{"compound": "RbHg2PBr2", "space_group": "P-4m2", "method": "r2SCAN+rVV10", "atomic volume [A^3/atom]": 31.4}
{"compound": "Ti5Si3", "space_group": "P63/mcm", "method": "r²SCAN", "degree of current spin polarization (negative when minority-spin dominated) [%]": 0.0, "smallest unscreened plasma frequency for any polarisation direction [eV]": 2.26, "highest Drude plasma frequency along any direction [eV]": 3.13, "ρλ [10⁻¹⁶ Ω m²]": 21.8, "best-axis ρλ product [10⁻¹⁶ Ω m²]": 16.0, "resistivity scaling figure of merit ρ0 × λ (worst axis) [10⁻¹⁶ Ω m²]": 26.7}